| compound | symmetry | theory | T$_c$ (μ* = 0.10) [K] | T$_c$ (μ* = 0.16) [K] |
|---|---|---|---|---|
| Ba5Al5Pb | P-6m2 | r2SCAN meta-GGA | 0.00 | 0.00 |
| Y$_3$NiAl$_3$Ge$_2$ | P$\bar{6}$2m | r2SCAN meta-GGA | 0.93 | 0.13 |
| Y$_2$AgS | Cmcm | r2SCAN meta-GGA | 0.42 | 0.00 |
| FeB-type HfSi | Pnma | r2SCAN meta-GGA | 0.00 | 0.00 |
| ZrPtAl | P-62c | r2SCAN meta-GGA | 7.7 | 4.6 |
| Lu$_3$BC$_3$ | Cmcm | r2SCAN meta-GGA | 0.00 | 0.00 |
| Hf$_2$Ga | I4/mcm | PBEsol + spin-orbit coupling | 1.6 | 0.48 |
| NbNiP2 | Pnma | r2SCAN meta-GGA | 0.00 | 0.00 |